P-3m1 Pr2O3(0001) on R-3m RbErO2(0001) by r²SCAN+rVV10 -> ideal work of separation 0.22 J m-2, smallest cross-interface atomic separation 3.33 Å, dipole-induced potential shift at the interface 0.56 eV